DFT results

compound; symmetry; system; method; bulk modulus [GPa]
Ca2Ta2O7; Fd-3m; -; PBEsol; 156
LuFeC₂; #129; -; PBEsol; 207
V₁₅Au; #47; -; r2SCAN; 194
PtNi₂Cu₅; #139; -; r2SCAN; 192
Mg₄ZnHgAs₄; #156; periodic 1/1 multilayer; PBEsol; 60
HfTiReAl; #216; -; r2SCAN; 173
La₂Mg₄PtAu; #38; -; r2SCAN; 60
CoInSn; #70; -; r2SCAN; 72